| Crystal | Symmetry | Theory | Remark | Magnetic moment [μB/formula unit] |
|---|---|---|---|---|
| N<sub>3</sub>ScTi<sub>5</sub> | P2/m, monoclinic | r2SCAN | the magnetic order is undecided | 0.16 |